DFT results

[HSE06+D3] defect chalcopyrite CdGa2Te4 [I-4]: unit cell volume (Z = 2) = 427.1 Å³